When hexagonal VHf6Sb2 (P-62m, no. 189) (+1.8% shear strain between [1-100] and [0001]) is calculated with PBEsol+DMFT, the Sommerfeld parameter γ is 19.179 mJ/(mol K²). We ran PBEsol+DMFT on La2RhCuB2N2 (P-4m2) and found that its Sommerfeld parameter γ is 7.208 mJ/(mol K²). We ran PBEsol+DMFT on rhombohedral CuNi2Co2 (R3m, no. 160) and found that its Sommerfeld parameter γ is 76.50 mJ/(mol K²). When trigonal Pt2NbSSe5 (P3m1, no. 156) is calculated with PBEsol+DMFT, the Sommerfeld parameter γ is 11.412 mJ/(mol K²). When orthorhombic AlTi3O (Cmcm, no. 63) is calculated with PBEsol+DMFT, the Sommerfeld parameter γ is 9.780 mJ/(mol K²). When Ti5V3C2N2 (Cm) is calculated with PBEsol+DMFT, the Sommerfeld parameter γ is 20.45 mJ/(mol K²). When rhombohedral RhAuTe2 (R-3m, no. 166) is calculated with PBEsol+DMFT, the Sommerfeld parameter γ is 1.492 mJ/(mol K²). We ran PBEsol+DMFT on NbSi4C5 (P3m1) and found that its Sommerfeld parameter γ is 9.61 mJ/(mol K²). We ran PBEsol+DMFT on Heusler GaCo2Ti (+4.5% biaxial strain in the (001) plane, other dimensions held) and found that its Sommerfeld parameter γ is 22.560 mJ/(mol K²). We ran PBEsol+DMFT on tetragonal AuFe4Ti5 (P4/mmm, no. 123) and found that its Sommerfeld parameter γ is 15.34 mJ/(mol K²). We ran PBEsol+DMFT on Lu4FeZn3 (P4/mmm) and found that its Sommerfeld parameter γ is 16.776 mJ/(mol K²). When tetragonal Co2YP2 (I4/mmm, no. 139) is calculated with PBEsol+DMFT, the Sommerfeld parameter γ is 29.625 mJ/(mol K²). We ran PBEsol+DMFT on orthorhombic ZnNi2 (Immm, no. 71) and found that its Sommerfeld parameter γ is 9.819 mJ/(mol K²). We ran PBEsol+DMFT on a (0001) film of Sc2Ni6Si (about 11 Å thick (on the ordered crystal's own axes), with Pt for the outermost Ni) and found that its Sommerfeld parameter γ is 12.951 mJ/(mol K²). When TaNb2WS2O6 (Cm) is calculated with PBEsol+DMFT, the Sommerfeld parameter γ is 13.08 mJ/(mol K²). When trigonal MoNb2S2Se4 (P3m1, no. 156) (-1.2% uniaxial strain along [11-20]) is calculated with PBEsol+DMFT, the Sommerfeld parameter γ is 16.236 mJ/(mol K²). When the (001) surface of ZrTiSn (P4/nmm) (7.7 Å film) is calculated with PBEsol+DMFT, the Sommerfeld parameter γ is 5.250 mJ/(mol K²). When tetragonal Au3TiMg2 (P4/mmm, no. 123) is calculated with PBEsol+DMFT, the Sommerfeld parameter γ is 18.462 mJ/(mol K²). When tetragonal GaAl2Ru12 (I4/m, no. 87) is calculated with PBEsol+DMFT, the Sommerfeld parameter γ is 50.10 mJ/(mol K²). We ran PBEsol+DMFT on tetragonal Al3Pd4La2Si (P-4m2, no. 115) and found that its Sommerfeld parameter γ is 15.54 mJ/(mol K²). We ran PBEsol+DMFT on Pd4Ni2Si5Ge3 (Cm) and found that its Sommerfeld parameter γ is 9.70 mJ/(mol K²). We ran PBEsol+DMFT on the (110) surface of ScRhPtZn (F-43m) (4.4 Å film) and found that its Sommerfeld parameter γ is 3.040 mJ/(mol K²). When hexagonal AlNiMg2 (P63/mmc, no. 194) (+1.5% uniaxial strain along [1-100]) is calculated with PBEsol+DMFT, the Sommerfeld parameter γ is 3.472 mJ/(mol K²). We ran PBEsol+DMFT on BaFeCoP2 (I-4m2) and found that its Sommerfeld parameter γ is 5.525 mJ/(mol K²). When orthorhombic TiW2 (Cmcm, no. 63) (on the lattice of W2Mo) is calculated with PBEsol+DMFT, the Sommerfeld parameter γ is 6.456 mJ/(mol K²). When cubic Pt3V (Pm-3m, no. 221) (+1% uniaxial strain along [111]) is calculated with PBEsol+DMFT, the Sommerfeld parameter γ is 42.76 mJ/(mol K²). When trigonal Ni3RhSe8 (P-3m1, no. 164) is calculated with PBEsol+DMFT, the Sommerfeld parameter γ is 11.16 mJ/(mol K²). When trigonal Nb2ZrHfN4 (P3m1, no. 156) is calculated with PBEsol+DMFT, the Sommerfeld parameter γ is 7.200 mJ/(mol K²). We ran PBEsol+DMFT on orthorhombic WHf2VC4 (Pmmm, no. 47) and found that its Sommerfeld parameter γ is 9.384 mJ/(mol K²). We ran PBEsol+DMFT on Mg2FeTaN4 (P2/m) (remark: not the ground state) and found that its Sommerfeld parameter γ is 73.216 mJ/(mol K²). When trigonal Pt2Co5Mn3 (P3m1, no. 156) is calculated with PBEsol+DMFT, the Sommerfeld parameter γ is 92.19 mJ/(mol K²). We ran PBEsol+DMFT on ScRhGe (P-62m) and found that its Sommerfeld parameter γ is 3.366 mJ/(mol K²).